KAgBeSiS4 (I-4) by r²SCAN -> total spin moment 0.00 μB/formula unit
Co2NiPdAl4 (R-3m) by r²SCAN -> magnetic moment per formula unit 2.45 μB
Cu2Be7Te8 (P-4m2) by r²SCAN -> magnetic moment 0.00 μB per formula unit
BiPtS (P213) by r²SCAN -> net moment 0.00 μB/formula unit
Li2BaSn2N4 (C2/m) by r²SCAN -> total magnetic moment 0.00 μB per formula unit
Cu4Si2SeS5 (P1) by r²SCAN -> net magnetic moment 0.00 μB per formula unit
SrCu (P63/mmc) by vdW-DF-cx -> net moment 0.00 μB/formula unit
TlNbI4Br2 (P1) by r2SCAN+rVV10 -> net moment 0.00 μB/formula unit
YFe6Ga6 (Immm) by r²SCAN -> total magnetic moment per formula unit 13.1 μB
MgCr2Te3 (P63/mmc) by r²SCAN -> total spin moment 8.00 μB/formula unit
TiNb6Mo3 (C2/m) by r²SCAN -> total magnetic moment per formula unit 0.00 μB
Er3Nb2B10 (P6/mmm) by GGA-PBE (remark: 4f moments left out) -> total spin moment 0.00 μB per formula unit
Eu3S4 (I-43d) by GGA-PBE -> magnetic moment 19.00 μB per formula unit
Sc3RhB2 (Cm) by r²SCAN -> net magnetic moment 0.00 μB per formula unit
NaCr2Cl6 (C2/m) by r2SCAN+U -> magnetic moment 7.00 μB per formula unit
V3NbCo2 (P4/mmm) by LDA+SOC (remark: another spin order may be lower) -> magnetic moment per formula unit 1.45 μB